DFT results

DFT (LDA) run on Cs2Mg2CuAgSe4 (C2/m) (remark: doubtful: the cell and its end members may not have kept one structure) finished: E_mix (ref. CsMgCuSe2 and CsMgAgSe2, both Cmme) = -0.884 meV atom⁻¹